DFT results

formula	space group	system	observed	functional	remark	result
ScInGe2O7	C2/m, No. 12	C2 site ordering, fraction of unlike pairs = 67%	-	MACE-MPA-0 (machine-learned potential)	-	E_form -2.24 eV atom⁻¹
Ni2NaK3Cl9	P-3m1, No. 164	-	-	hybrid DFT (HSE06)	-	maximum magnitude of the atomic-sphere moment μ(Ni) 1.53 μ_B
GaNi2BiO6	R3, No. 146	(11-20) plane strained biaxially by -3.6%	-	PBEsol+DMFT	-	largest paramagnetic-state d-shell local moment at long times 1.757 μ_B; largest instantaneous d-shell magnetic moment 1.842 μ_B
Fe2U3Ge7	Cmmm, No. 65	-	-	DFT (r2SCAN)	-	number of 6d electrons per uranium atom in filled states 2.8; occupied U 6d band center relative to the Fermi level -3.43 eV; number of 5f electrons per uranium atom in filled states 3.0; occupied U 5f band center relative to the Fermi level -0.67 eV; number of 3d electrons per iron atom in filled states 6.9; occupied Fe 3d band center relative to the Fermi level -2.19 eV
ordered Hg0.5Cd0.5S	R3m, No. 160	-	-	HSE06 + SOC	-	intrinsic Seebeck coefficient at 600 K -662 μV/K; intrinsic Seebeck coefficient at 900 K -418 μV/K
Fe10Mo2Y	Immm, No. 71	-	-	DFT (r2SCAN)	-	plasma frequency 2.47 eV; rms band velocity at the Fermi level 2.37 ×10⁵ m/s; electrical resistivity times electron MFP 21.6 ×10⁻¹⁶ Ω m²; lowest plasma frequency ωp 2.46 eV; maximum Drude plasma frequency 2.48 eV; resistivity–mean free path product along the best axis 20.7 ×10⁻¹⁶ Ω m²
AlNb(PO4)2(SO4)	Cc	-	-	DFT (r2SCAN)	-	number of 3p electrons per sulfur atom in filled states 1.2; occupied S 3p band centre relative to the VBM -7.06 eV; number of 2p electrons per oxygen atom in filled states 5.0; occupied O 2p band centre relative to the VBM -3.25 eV
CuFe4Ta	F-43m, No. 216	-	-	DFT (r2SCAN)	-	unscreened Drude plasma energy 3.59 eV; first (lowest) plasmon energy 16.54 eV; αs (opaque sample) 38 %; light transmittance τv of a 10 nm layer 18 %; interband ε2 averaged over 800–2500 nm 53
Gd3La9OCl34	Pm, No. 6	-	-	r2SCAN+U, at the ground state's structure	-	estimated depth of the Ce³⁺ 5d level below the conduction band edge 0.96 eV
MgBa3N	Pm-3m, No. 221	-	-	hybrid DFT (HSE06)	-	K0 28 GPa
ordered Hg0.75Mg0.25Se0.5Te0.5	R3m, No. 160	-	-	PET-MAD-S 1.6 (machine-learned potential)	-	V/N 31.9 Å³/atom
MnY2SrN4	Cmcm, No. 63	-	-	DFT (r2SCAN)	-	average Bader volume of Sr 17.9 Å3; average Bader volume of Y 13.0 Å3; average Bader volume of Mn 9.0 Å3; average Bader volume of N 16.3 Å3
GaHf4C2	Cmcm, No. 63	-	-	DFT-PBEsol	-	resistivity of a square wire of width 8 nm at room temperature 29.5 μΩ cm
Zn2SiO4	I-42m, No. 121	at 6 GPa	Zn2SiO4 (willemite, R-3) at ambient pressure: band gap 5.4 eV	hybrid DFT (HSE06)	-	calculated smallest valence-to-conduction band gap at the same k-point 5.351 eV
RbCdTlCl6	P312	-	-	DFT-PBEsol	-	Hill shear modulus 5.68 GPa; Hill-averaged Young's modulus 15.16 GPa; C11 31.65 GPa; C12 17.61 GPa; C13 10.66 GPa
ordered W0.5Mo0.5TeS	P-6m2, No. 187	-	-	r2SCAN+rVV10	may be too low, without LO-TO splitting	high-frequency edge of the phonon DOS 408 cm-1
Ti6IrGa5	Immm	-	-	DFT (r2SCAN)	metallic, and in good metals electrons carry most of the heat	K/G 1.94; vl 5.52 km s⁻¹; transverse acoustic velocity 3.05 km s⁻¹; mean sound speed 3.40 km s⁻¹; T_Debye 407 K; κ_min 1.0 W m-1 K-1
AlPd3AuNi	P-6m2, No. 187	-	-	DFT (r2SCAN)	doubtful	N(E) within ~0.2 eV of EF 0.430 states/eV per atom
Mo(110) on MoC(10−11) (tungsten carbide structure)	-	-	-	r2SCAN+rVV10	-	interface separation energy 4.62 J/m²; work of adhesion Wad (at most 2γ_metal) 4.62 J/m²; wetting angle θ 68.2 degrees; interfacial distance 2.12 angstrom
Be3Hg2Se3Te2	Cm, No. 8	+1% [010] uniaxial strain	-	hybrid DFT (HSE06)	-	cell length a 13.38 angstrom; cell parameter along the b axis 4.036 angstrom; cell length c 9.958 angstrom; ρ_calc 6.475 g/cm³; average nearest-neighbor distance ⟨dNN⟩ 2.370 angstrom; minimum first-shell coordination distance d_min of Be 2.206 angstrom
BiLuO3	C2/c, No. 15	-	-	DFT (r2SCAN)	-	C11 149 GPa; C12 30.7 GPa; C13 67.1 GPa; C22 108 GPa; C23 48.5 GPa; C33 184 GPa
Cu2SrP	I-4m2, No. 119	-	-	optB88-vdW	-	V/N 20.4 Å³/atom
InLa2(10-10) surface	P-6m2, No. 187	LaIn termination above LaIn	-	DFT (r2SCAN)	-	work function φ 2.90 eV
Zn2Sr2Ba	C2/m, No. 12	-	-	DFT (r2SCAN)	-	magnetic moment 0.04 μ_B/atom